Formula; Symmetry; Case; Functional; Remark; Result
NbZr2N; Immm; -; r²SCAN; -; energy of formation -0.9 eV/atom
intermetallic ScPt₁₂Sn₃; P4/mmm; -; r²SCAN; -; "states at the Fermi level per eV per atom of its element (Sc 3d) 0.071; states at the Fermi level per eV per atom of its element (Pt 5d) 0.49; states at the Fermi level per eV per atom of its element (Sn 5s) 0.019; states at the Fermi level per eV per atom of its element (Sn 5p) 0.060"
sodium niobium selenide (Na₃NbSe₄); P-43m; -; r2SCAN+rVV10; -; calculated least direct gap 2.82 eV
cobalt boride (CoB); Pnma; biaxially strained by +3% in the (010) plane; LDA; -; "density of states within about 0.2 eV of the Fermi level 0.312 states/eV per atom; energy relative to the unstrained cell 20.87 meV/atom; mean in-plane stress, positive in tension 14.16 GPa"
Mg3Sn5O8; Pm; neutral Sn vacancy (site 5 of 5), 32-atom cell; HSE06+D3(BJ); doubtful; calculated widest gap near the Fermi level 0.620 eV
C₁₄H₁₆CuN₈O₁₀; P-1; -; r2SCAN+rVV10; -; "electrons per atom (filled shells, N 2p) 3.5; band centre from the valence band top (filled shells, N 2p) -5.34 eV; electrons per atom (filled shells, H 1s) 0.5; band centre from the valence band top (filled shells, H 1s) -7.61 eV"
CaInSeS; R3m; -; r²SCAN; -; energy of formation -1.3 eV/atom
intermetallic TiRuRhGa; F-43m; -; r²SCAN; -; "elastic constant (C11) 391 GPa; elastic constant (C12) 150 GPa; elastic constant (C44) 123 GPa"
cerium manganese silicide (CeMnSi); P4/nmm; -; HSEsol; -; volume 18 Å³/atom
Na₃Co(CO₃)(PO₄); P2₁; -; r2SCAN+U; -; "elastic constant (C11) 112 GPa; elastic constant (C12) 28.3 GPa; elastic constant (C13) 50.9 GPa; elastic constant (C22) 119 GPa; elastic constant (C23) 60.2 GPa; elastic constant (C33) 154 GPa"
FeSeS; Pmn21; at 600 K; r²SCAN; -; "lattice thermal conductivity (a) 15 W/(m K); lattice thermal conductivity (b) 11 W/(m K); lattice thermal conductivity (c) 11 W/(m K)"
intermetallic Cu₄Au₅; I4/mmm; -; r²SCAN; -; volume 15 Å³/atom